Computed values

InZr3S6 [P21/m]
functional: r2SCAN meta-GGA
5s-projected local density of states at the Fermi level per eV per indium atom: 0.039
5p-projected local density of states at the Fermi level per eV per indium atom: 0.057
4d-projected local density of states at the Fermi level per eV per zirconium atom: 1.05
3p-projected local density of states at the Fermi level per eV per sulfur atom: 0.086

La(H2PO2)3 [P-1], hole transport
functional: r2SCAN + SOC
thermopower at 600 K for a doping level of 1e+18 cm⁻³: 702 uV/K
thermopower at 600 K for a doping level of 1e+19 cm⁻³: 503 uV/K
thermopower at 600 K for a doping level of 1e+20 cm⁻³: 306 uV/K
thermopower at 600 K for a doping level of 1e+21 cm⁻³: 110 uV/K

Ca4AuSn3 [P4/mmm], (100) surface, ending in Ca (out of 4 Ca) over 2 Sn (out of AuSn3) and 4 Ca
functional: r2SCAN meta-GGA
workfunction: 2.90 eV

Ti2NiPdCu2Al2 [P-4m2]
functional: r2SCAN meta-GGA
minimum Ti–Cu interatomic distance: 2.55 Å
minimum Ti–Ni interatomic distance: 2.55 Å
minimum Cu–Al interatomic distance: 2.58 Å
minimum Ni–Al interatomic distance: 2.58 Å
minimum Pd–Al interatomic distance: 2.63 Å

Bi2WO4(TeO3)2 [C2/c], oxygen-site vacancy (VO), site 8f at 0.0 0.1 0.9
functional: DD-RSH-CAM
E(0/2+) - E_VBM: 2.57 eV
E_CBM - E(0/2+): 2.02 eV
E(2-/0) - E_VBM: 4.35 eV
E_CBM - E(2-/0): 0.23 eV

MnIr6In5 [Cmmm]
functional: r2SCAN meta-GGA
average Bader volume of Mn: 10.3 Å3
average Bader volume of Ir: 19.8 Å3
average Bader volume of In: 13.4 Å3

VTl2F4 [I4/mmm], +1.6% biaxial strain in the (001) plane
functional: DFT-LDA
net spin moment: 0.42 μ_B/atom

half-Heusler TiRhBi
functional: r2SCAN meta-GGA
ε_inf: 19.9
ionic contribution to the dielectric constant: 9.13
refractive index: 4.46
birefringence Δn: 0.000
normal-incidence reflectivity from ε∞: 0.401
electronic polarizability αe: 12.5 Å³ per formula unit

NaGeCl3 [R3c], +2.25% biaxial strain in the (0001) plane
functional: DFT (PBEsol)
minimum optical phonon frequency ω_min at the Γ point (imaginary modes negative): 46.59 1/cm
mean high-frequency relative permittivity: 3.260
n∞ (orientational average): 1.806
refractive index difference ne − no: -0.025

Ba3SrCa2W2O12 [P1], hole transport
functional: r2SCAN + SOC
peak τ-scaled power factor σS²/τ at 300 K: 16 ×10¹⁰ W/(m K² s)
peak τ-scaled power factor σS²/τ at 600 K: 19 ×10¹⁰ W/(m K² s)
peak τ-scaled power factor σS²/τ at 900 K: 20 ×10¹⁰ W/(m K² s)

Sn2TeSe6 [C2/m]
functional: r2SCAN+rVV10
C46: 11.2 GPa

Sr2Ti2O5 [C2/m]
functional: r2SCAN+U
Vzz at the Sr nucleus: -3.76 ×10²¹ V/m²
EFG asymmetry parameter η at the Sr site: 0.45
Sr quadrupolar coupling magnitude: 27.7 MHz
frequency of the uppermost Sr NQR line: 4.55 MHz

SrF2 [Amm2], (010) surface plane
functional: r2SCAN meta-GGA
surface energy γ: 0.70 J m⁻²
measured: SrF2 (fluorite, Fm-3m): surface energy = 0.42 J/m² (controlled cleavage)

Ca4MgAl10C10 [C2/m], wavelength: 405, thickness: 400, diameter: 20, bias: 0.8, gap: HSE06, bands: semilocal
functional: HSE06, without spin-orbit coupling
theoretical energy gap of the photodiode's absorbing layer: 1.81 eV

PdTe2 on 6H-SiC(000-1)
functional: r2SCAN meta-GGA
energy per unit interface area: 1.25 J m⁻²

MnNb4O12 [P1]
functional: r2SCAN+U
dE_g/dP: 40.3 meV/GPa
theoretical ∂Eg/∂(ln V): -3.52 eV
logarithmic volume derivative of the magnetic moment: 0.30
bulk modulus of elasticity: 87.4 GPa

Sr3In3Ga [C2/m]
functional: r2SCAN meta-GGA
Vzz at the Ga nucleus: 1.90 ×10²¹ V/m²
EFG asymmetry parameter η at the Ga site: 0.85
Ga quadrupolar coupling magnitude: 7.87 MHz
frequency of the uppermost Ga NQR line: 4.38 MHz

BaZnGe [P63/mmc]
functional: r2SCAN meta-GGA
average formation energy E_f for a vacancy set: 1.71 eV

C10H17N5O5 [P21]
functional: r2SCAN+rVV10
theoretical smallest valence-to-conduction band separation at the same k-point: 4.49 eV

Eu2IBr3 [P63mc]
functional: r2SCAN+rVV10
theoretical smallest valence-to-conduction band separation at the same k-point: 1.13 eV
theoretical band gap with SOC: 0.83 eV

Cu3Mn3O8 [P43212]
functional: r2SCAN+U
formation enthalpy: -1.45 eV atom⁻¹

SiO2 [Pmma]
functional: HSE06 hybrid DFT
theoretical band gap: 7.20 eV
measured: SiO2 (α-quartz, P3121): band gap = 8.9 eV

Ti2ZnIn [P4/mmm]
functional: DFT (PBEsol)
mean atomic volume: 16.6 Å³ per atom

Mg3PI3 [Pm]
functional: r2SCAN meta-GGA
minimum optical phonon frequency ω_min at the Γ point (imaginary modes negative): 31.80 1/cm
mean high-frequency relative permittivity: 3.995
n∞ (orientational average): 1.999